## Zr5Ga6 (Cmmm)
PBEsol results
unit cell volume (22 atoms): 407.5 Å³

## PbSnZnTe3 (P3m1)
rev-vdW-DF2 results
unit cell volume: 181.5 Å³
number of atoms in the cell: 6

## GeSi7 (Pm)
GFN1-xTB (tight binding) results
unit cell volume (8 atoms): 178.4 Å³

## LaRuSi3 (I4mm)
r2SCAN results
unit cell volume (Z = 2): 181.2 Å³
volume per atom: 18.12 Å³

## gamma-Si₃N₄
r2SCAN+rVV10 results
unit cell volume: 460.9 Å³
number of atoms in the cell: 56
volume per atom: 8.230 Å³

## monoclinic Ga₂B₂As₂PSb (P2, no. 3)
r2SCAN results
unit cell volume (Z = 1): 148.5 Å³

## tetragonal Ba₂H₂Te (I4/mmm, no. 139)
r2SCAN results
unit cell volume: 270.2 Å³
number of formula units Z: 2
volume per atom: 27.02 Å³

## hexagonal InS (P6₃/mmc, no. 194)
LDA results
unit cell volume (Z = 4): 198.9 Å³

## zinc-blende ZnS (F4̄3m, no. 216)
PBE results
unit cell volume (8 atoms): 161.3 Å³

## almandine garnet Fe₃Al₂Si₃O₁₂
LDA results
unit cell volume (160 atoms): 1464 Å³

## orthorhombic CrCo₂BSi (Cmcm, no. 63)
PBE results
unit cell volume (20 atoms): 206.8 Å³

## monoclinic CuFeF₅ (C2/c, no. 15)
PBE results
unit cell volume: 531.7 Å³
number of formula units Z: 4

## cubic ZrTe₂ (Fd3̄m, no. 227)
r2SCAN+D4 results
unit cell volume (Z = 16): 1533 Å³

## orthorhombic Ca₃VN₃ (Cmcm, no. 63)
PET-OMat-S (machine-learned potential) results
unit cell volume: 450.4 Å³
number of formula units Z: 4
volume per atom: 16.08 Å³

## monoclinic V₇Mo₂ (C2/m, no. 12)
r2SCAN results
unit cell volume (Z = 2): 248.4 Å³

## trigonal BaFeRhO₆ (P312, no. 149)
LDA results
unit cell volume (Z = 1): 120.1 Å³